## W on InAlP2(110)
r2SCAN results
interfacial energy: 1.58 J/m^2

## diplatinum silicide/SiGe(110) Schottky junction
r2SCAN results
interfacial energy: 0.47 J/m^2

## ScAu/germanium(110) Schottky junction
r2SCAN results
interfacial energy: 0.06 J/m^2

## tungsten digermanide/zinc selenide (001) Schottky junction
r2SCAN results
interfacial energy: 1.48 J/m^2

## Hf3Si2/indium arsenide (100) Schottky junction
r2SCAN results
interfacial energy: 0.0210 J/m^2

## Ta2C on ZnO(000-1)
r2SCAN results
interfacial energy: -2.54 J/m^2

## samarium/CdZnTe2(001) Schottky junction
r2SCAN results
interfacial energy: -2.35 J/m^2

## terbium/Cd2SeTe(110) Schottky junction
r2SCAN results
interfacial energy: -2.29 J/m^2

## hafnium monosilicide/silicon(100) Schottky junction, with interfacial Ca
r2SCAN results
interfacial energy: 1.46 J/m^2

## LaNi3 on AlGaN2(0001)
r2SCAN results
interfacial energy: 0.60 J/m^2

## Pt2Te3 on ZnO(000-1)
r2SCAN results
interfacial energy: 1.22 J/m^2

## platinum monogermanide/boron arsenide (110) Schottky junction
r2SCAN results
interfacial energy: 1.15 J/m^2

## NbB on GaAs(001)
r2SCAN results
interfacial energy: 1.55 J/m^2

## PtCoO2/6H-SiC(0001) Schottky junction
r2SCAN results
interfacial energy: -6.18 J/m^2

## copper dialuminide/diamond(100) Schottky junction
r2SCAN results
interfacial energy: 3.68 J/m^2

## YSn3 on AlN(10-10)
r2SCAN results
interfacial energy: 1.08 J/m^2

## ZrAg/aluminum nitride (0001) Schottky junction
r2SCAN results
interfacial energy: 2.12 J/m^2

## Ni3Sn4/zinc oxide (10-10) Schottky junction
r2SCAN results
interfacial energy: 1.14 J/m^2

## scandium/InAlP2(110) Schottky junction
r2SCAN results
interfacial energy: -3.76 J/m^2

## holmium/gallium antimonide (100) Schottky junction
r2SCAN results
interfacial energy: -2.39 J/m^2

## gadolinium/SiGe(110) Schottky junction
r2SCAN results
interfacial energy: -2.74 J/m^2

## nickel arsenide/indium arsenide (110) Schottky junction
r2SCAN results
interfacial energy: 0.802 J/m^2

## aluminum/diamond(110) Schottky junction
r2SCAN results
interfacial energy: 2.98 J/m^2

## vanadium monoboride/β-Ga2O3(001) Schottky junction
r2SCAN results
interfacial energy: 2.48 J/m^2